Calculated properties

CaTi3Bi4 (space group #69) / DFT-r2SCAN (remark: metallic, and in good metals electrons carry most of the heat) / K/G 1.55 / longitudinal wave velocity 3.63 km s⁻¹ / shear wave velocity 2.14 km s⁻¹ / average sound velocity 2.37 km s⁻¹ / Debye temperature TD 243 K / minimal lattice thermal conductivity (k_min) 0.52 W/mK
NiScF6 (space group #148), 600 K / r²SCAN+U / 50% thermal conductivity accumulation frequency 77 cm-1 / 90% thermal conductivity accumulation frequency 344 cm-1
TaTe2Br6 (space group #2) / r²SCAN+rVV10 / EFG Vzz (Ta) -6.11 ×10²¹ V/m² / η of the EFG at Ta 0.22 / magnitude of the Ta quadrupole coupling constant 468 MHz / highest NQR transition frequency for Ta 99.9 MHz
CsBS2 (space group #167) / r²SCAN+rVV10 shifted to the HSE06 gap / ordinary refractive index at 589 nm 2.07 / index of refraction for c-polarized light (589 nm) 1.72